N12 gives InGaO2 in R-3m a cell volume V (hexagonal axes) of 150.8 Å³, a number of formula units Z of 3 and a volume per atom of 12.57 Å³.